| Formula | Space group | Case | Functional | Remark | Result |
|---|---|---|---|---|---|
| TaW5 | Cmmm | (1 3 1) facet | r²SCAN | - | electron work function 4.80 eV |
| Mg3Au | P6_3/mmc | (10-10) facet, outermost layer half a plane of Mg, subsurface Mg2Au | r²SCAN | - | electron work function 3.28 eV |
| Ba6Bi2SbN | P21/c | - | r²SCAN+rVV10 | - | electron effective mass along b 0.18 m0; effective electron mass at 7° to the a* axis 0.22 m0; electron mass 7° off the c-axis 0.32 m0 |
| TiTaVO6 | P-421m | - | r²SCAN | the magnetic order is undecided | largest local moment 1.48 μ_B; μ_0M_s 0.24 T; E(lowest non-FM order) − E(FM) -1 meV per magnetic atom |
| YThOsGa | Amm2 | - | r²SCAN | - | absorption cross section per particle volume (C_abs/V) for a small sphere immersed in water, 400 to 700 nm 13 μm²/μm³; absorption cross section per particle volume (C_abs/V) for a small sphere immersed in water, 700 to 1350 nm 4.2 μm²/μm³ |
| Ba2EuNpO6 | P-1 | - | r²SCAN+U | - | formation enthalpy -3.30 eV/atom |
| Pd4AuSn | C2/m | (1 0 0) facet, t_film = 4.2 Å | rev-vdW-DF2 | doubtful: it includes the strain energy of another functional's geometry | surface energy σ 1.68 J/m2 |
| Ti2VIr2CuAl2 | P-4m2 | - | r²SCAN | - | 11 component of the elastic stiffness tensor in Voigt notation 341 GPa; 12 component of the elastic stiffness tensor in Voigt notation 81.6 GPa; 13 component of the elastic stiffness tensor in Voigt notation 157 GPa; 33 component of the elastic stiffness tensor in Voigt notation 274 GPa; 44 component of the elastic stiffness tensor in Voigt notation 130 GPa; 66 component of the elastic stiffness tensor in Voigt notation 64.3 GPa |